[DFT (r2SCAN)] triclinic CuGdO8W2 [P-1]: density of states effective mass for electrons = 5.5 m0, effective conduction band density of states (300 K) = 3.2e+20 per cm³, energy offset of the next same-spin conduction band = 0.26 eV, E_CBM(opposite spin) − E_CBM = 0.01 eV, effective mass of holes = 15 m0, valence-band density-of-states effective mass = 13 m0
[DFT (r2SCAN)] CaAl2Si2O7(OH)2·H2O [Pna21]: density of states effective mass for electrons = 0.46 m0, effective conduction band density of states (300 K) = 7.9e+18 per cm³, energy separation between the two lowest conduction bands = 0.79 eV, effective mass of holes = 3.3 m0, valence-band density-of-states effective mass = 5.0 m0, effective density of states at the valence band edge at room temperature = 2.8e+20 per cm³
[DFT (r2SCAN)] solid solution of scandium in copper at a temperature of 600 K: free energy of solute segregation to grain boundaries = -0.830 eV, lowest site segregation energy ΔE_seg = -0.983 eV, volume misfit of the solute atom = 9.34 Å^3
[r²SCAN+rVV10] tetragonal AlGaSe4Sr [P4/nbm]: B/G = 1.59, longitudinal sound velocity = 3.85 km s⁻¹, sound velocity vT (shear mode) = 2.25 km s⁻¹, average elastic wave velocity vm = 2.50 km s⁻¹, Debye temperature θD = 249 K, κph,min = 0.52 W/m·K
[r²SCAN+SOC] Ca2PdAu [Fm-3m]: volume per atom = 22.4 Å3/atom
[r²SCAN+rVV10 with HSE06 band edges] Fm-3m Rb2O(111) on F-43m InP(111)A, fit 3: valence band step from InP to Rb2O = 0.122 eV, conduction band step from InP to Rb2O = 1.49 eV
[r²SCAN with spin–orbit coupling] monoclinic F5KS [Cc]: spin splitting ΔEVB = 1 meV, CB spin splitting = 0.00 meV
[DFT (r2SCAN)] orthorhombic Ga3LaO7Sr [Cmm2]: elastic constant C11 = 208 GPa, elastic constant C12 = 70.3 GPa, elastic constant C13 = 73.4 GPa, elastic constant C22 = 178 GPa, elastic constant C23 = 62.0 GPa, elastic constant C33 = 176 GPa
[HISS] monoclinic NPS2Y4 [P2/m]: volume per atom = 19.7 Å3/atom
[r²SCAN+rVV10 with HSE06 band edges] 1L-MoSe2/Pt(111) (remark: this method failed a lab check: a barrier's change between two contacts, against spectra): n-type barrier height = 1.04 eV, p-type barrier height = 0.763 eV
[HSE06 with spin–orbit coupling] cubic HfMg2O4 [Fd-3m], hole-type charge carriers: maximum PF/τ at room temperature = 36 ×10¹⁰ W/(m K² s), maximum PF/τ at 600 K = 43 ×10¹⁰ W/(m K² s), maximum PF/τ at 900 K = 42 ×10¹⁰ W/(m K² s)
[DFT (r2SCAN)] Sc2Ni3Si [P63/mmc]: bulk elastic modulus = 156 GPa